At the r²SCAN+rVV10 level, La2Hf2O7(110)/BaSe3(001), lattice match 2 shows a W_sep of 0.294 J/m^2, a smallest cross-interface atomic separation of 2.01 angstrom and an interfacial dipole energy of -0.667 eV. According to WC, NiPtAuZn (P4/mmm, #123) (1 + 1 superlattice) has a magnetic moment of 0.05 μ_B/atom. At the r²SCAN+rVV10 level, 13La2O3-24B2O3-10SiO2-53MgO glass (mol%) (remark: a learned potential made the glass) shows a harmonic c_V at 100 K of 0.238 kJ/(kg K), a harmonic c_V at 150 K of 0.365 kJ/(kg K), a harmonic c_V at 200 K of 0.465 kJ/(kg K), a harmonic c_V at 250 K of 0.544 kJ/(kg K), a harmonic c_V at room temperature of 0.607 kJ/(kg K) and a harmonic c_V at 400 K of 0.696 kJ/(kg K). According to r²SCAN+rVV10, Cu2ReCl6 (P-31c) has a maximum on-site magnetic moment of 1.71 μB, a saturation magnetization of 0.00 T and a magnetic energy difference ΔE = E_other − E_FM (lowest-energy other order) of -30 meV per magnetic atom. At the PBEsol level, ordered Zn0.5Cd0.5CN2 (P-3m1, #164) (3 + 3 superlattice) shows an average high-frequency dielectric constant of 4.763, a strong-absorption onset (α = 10 μm⁻¹) of 3.886 eV, a power reflection coefficient at 589 nm of 16.91 %, a refractive index at 589 nm of 2.397, an optical constant k at λ = 589 nm of 0.000 and a refractive index at 193 nm of 2.001. According to vdW-DF3-opt1, ordered KCaP0.5As0.5 (P4mm, #99) has a formation enthalpy of -0.90 eV/atom. According to r²SCAN+rVV10, amorphous Zr70La30 oxide (remark: a learned potential made the glass; this method failed its lab check; its conductivities tend to be low) has an Allen–Feldman κ at 100 K of 0.450 W/(m·K), an Allen–Feldman κ at 150 K of 0.625 W/(m·K), an Allen–Feldman κ at 200 K of 0.747 W/(m·K), an Allen–Feldman κ at 250 K of 0.829 W/(m·K), an Allen–Feldman κ at 400 K of 0.953 W/(m·K) and an Allen–Feldman κ at 500 K of 0.990 W/(m·K). According to HSE06, Au(i) in Au2(SeO3)2(SeO4) (Cmc2_1, #36) (remark: further charges may be stable) has a transition level ε(2+/1+) measured from the VBM of 0.46 eV and a transition level ε(2+/1+) measured down from the CBM of 2.20 eV. At the HSE06 level, Ta6W5Mo (Immm, #71) (remark: doubtful: it includes the strain energy of another functional's geometry) shows a formation enthalpy of -0.11 eV/atom. According to r²SCAN+rVV10, against HSE06's band edges, interstitial H in MgBe12C5N2 (R-3m) has a donor ionization energy of 0.93 eV, an acceptor charge transition level referenced to the VBM of 1.36 eV, a min(E_T − E_V, E_C − E_T) for the deepest defect level of 0.93 eV and a H⁺ interstitial formation energy at the valence band edge of 2.02 eV. At the r2SCAN level, Na2Y3(TeO3)4Cl3 (C2/c, #15) shows a bulk modulus divided by modulus of rigidity of 1.95, a longitudinal sound velocity of 4.27 km/s, a transverse speed of sound of 2.35 km/s, a Debye-averaged speed of sound of 2.62 km/s, a θ_Debye of 307 K and a minimal lattice thermal conductivity (k_min) of 0.77 W/(m·K). According to LAK, Zn3Al2Si3P8 (I-43m, #217) has a magnetic moment of 0.00 μ_B/atom. According to r²SCAN shifted to the HSE06 gap, LiAc(CO3)2 (C2/c, #15) has an optical absorption edge at 1 μm⁻¹ (direct transitions only) of 7.32 eV, a computed absorption onset energy minus bandgap of 0.13 eV, an optical absorption edge at 10 μm⁻¹ (direct transitions only) of 8.37 eV, a direct absorption coefficient at 589 nm of 0.00 per μm and a maximum theoretical PV efficiency for a 0.5-micrometer-thick absorber (direct absorption only) of 0.0 %. At the PBEsol level, GaAl2BN4 (I-4, #82) (at 2 GPa) shows a lowest zone-centre optic mode frequency (negative when imaginary) of 283.9 1/cm, an average lattice thermal conductivity at room temperature of 74.46 W/(m·K), a phonon thermal conductivity perpendicular to the c-axis at room temperature of 77.72 W/(m·K), a c-axis phonon thermal conductivity κ_ph at room temperature of 67.93 W/(m·K) and an isotropic average of the lattice thermal conductivity tensor at room temperature in the absence of isotopic disorder of 79.24 W/(m·K). At the r²SCAN+U level, ZnCoIrO6 (P-31c, #163) shows a compression modulus of 157 GPa. According to r²SCAN+rVV10, HfRu(100)/monoclinic MoO2(100) has a W_sep of 3.33 J/m^2, a smallest cross-interface atomic separation of 1.99 angstrom and a Φ(HfRu) − Φ(MoO2) of 0.02 eV.